First-principles data

r2SCAN run on intermetallic Sc3MgRu2 (P4/mmm) finished: magnetic moment = 0.00 μB per formula unit
N12 run on intermetallic UIrAl (P-62m) (remark: other calculations of this phase find no net moment) finished: magnetic moment = 1.80 μB per formula unit
PBEsol run on Co3RuSi4 (R3) (remark: other calculations of this phase find no net moment) finished: magnetic moment = 0.84 μB per formula unit
r2SCAN run on intermetallic V2ReCo (P4_2/mmc) finished: magnetic moment = 1.94 μB per formula unit